## silver indium tin sulfide AgInSn₂S₆ [No. 12], element: Sn
r²SCAN, calibrated results
¹¹⁹Sn isomer shift: 1.18 mm/s